At the r²SCAN+rVV10 level, C₁₀H₁₆O₄ (P1̄) shows a hole mass (at 14° from [110]) of 2.9 m_e, a hole mass (at 25° from [1−10]) of 17 m_e and a hole mass (at 8° from [011]) of 22 m_e.

According to DFT-r2SCAN, Ra2La4CuPtO10 (Cmmm) has a hole mass (along c) of 2.0 m_e, a hole mass (along b) of 3.7 m_e and a hole mass (along a) of 12 m_e.

According to r²SCAN+rVV10, P2 Se6 Sm1 Tl1 (P2₁) has a hole mass (along a) of 0.67 m_e, a hole mass (along b) of 1.4 m_e and a hole mass (along c) of 4.5 m_e.

At the r²SCAN+rVV10 level, Cl3 I1 Pd1 Rb2 (Amm2) shows a hole mass (along a) of 0.74 m_e.

According to DFT-r2SCAN, Ba1 Nb8 O14 (Pbam) has a hole mass (along b) of 1.8 m_e, a hole mass (along c) of 5.2 m_e and a hole mass (along a) of 6.6 m_e.

According to r²SCAN+rVV10, C₉H₈N₄O₂S (P1̄) has a hole mass (at 3° from the normal to the bc plane) of 8.6 m_e and a hole mass (along b) of 13 m_e.

At the r²SCAN+rVV10 level, V2MoO8 (Cm) shows a hole mass (along c) of 1.5 m_e, a hole mass (along b) of 2.8 m_e and a hole mass (along a) of 32 m_e.

According to r²SCAN+U, MnAmTeO6 (C2/c) has a hole mass (at 11° from a) of 8.7 m_e, a hole mass (along b) of 12 m_e and a hole mass (at 11° from the normal to the ab plane) of 18 m_e.

According to DFT-r2SCAN, In3 Na3 O8 Tc1 (R3̄m) has a hole mass (in the ab plane) of 5.4 m_e and a hole mass (along c) of 18 m_e.

According to DFT-r2SCAN, H6 Ir1 La1 (R3̄m) has a hole mass (in the ab plane) of 10 m_e and a hole mass (along c) of 5.2 m_e.

At the r²SCAN+rVV10 level, KNaHgTe2 (I-4m2) shows a hole mass (in the ab plane) of 2.9 m_e and a hole mass (along c) of 0.11 m_e.

At the r²SCAN+rVV10 level, Sr(SH)2 (P-3m1) shows a hole mass (in the ab plane) of 1.1 m_e and a hole mass (along c) of 2.4 m_e.

According to DFT-r2SCAN, Cd2PaVO6 (R3) has a hole mass (in the ab plane) of 4.3 m_e and a hole mass (along c) of 2.9 m_e.

According to r²SCAN+U, MgV3O4F4 (Pm) has a hole mass (along b) of 5.3 m_e and a hole mass (along a) of 13 m_e.

At the r²SCAN+rVV10 level, As2 Ra1 Sr2 (P3̄m1) shows a hole mass (in the ab plane) of 1.2 m_e and a hole mass (along c) of 2.3 m_e.

At the DFT-r2SCAN level, La2MgS4 (I-42d) shows a hole mass (in the ab plane) of 0.81 m_e and a hole mass (along c) of 2.6 m_e.

At the r²SCAN+rVV10 level, C₁₅H₂₀N₄ (C2/m) shows a hole mass (at 2° from the normal to the bc plane) of 3.0 m_e, a hole mass (at 2° from c) of 18 m_e and a hole mass (along b) of 27 m_e.

According to DFT-r2SCAN, TlPt(SO4)2 (C2/m) has a hole mass (along b) of 4.4 m_e and a hole mass (along a) of 17 m_e.

According to r²SCAN+rVV10, As2 Ba1 (Pc) has a hole mass (at 4° from c) of 1.0 m_e, a hole mass (along b) of 1.8 m_e and a hole mass (at 4° from the normal to the bc plane) of 2.8 m_e.

According to DFT-r2SCAN, Al1 La1 S3 (Pna2₁) has a hole mass (along c) of 2.2 m_e, a hole mass (along a) of 3.0 m_e and a hole mass (along b) of 8.6 m_e.

At the r²SCAN+U level, Cr1 Mn2 O6 Ta1 (R3) shows a hole mass (in the ab plane) of 5.7 m_e and a hole mass (along c) of 50 m_e.

At the DFT-r2SCAN level, Cl2 F2 K2 Zn1 (I4/mmm) shows a hole mass (in the ab plane) of 3.7 m_e and a hole mass (along c) of 14 m_e.

At the DFT-r2SCAN level, Ba2Lu2O5 (Ima2) shows a hole mass (along c) of 0.60 m_e and a hole mass (along b) of 1.0 m_e.

According to r²SCAN+rVV10, Fr2Cu2HfSe4 (C222) has a hole mass (along b) of 2.4 m_e, a hole mass (along a) of 3.2 m_e and a hole mass (along c) of 5.7 m_e.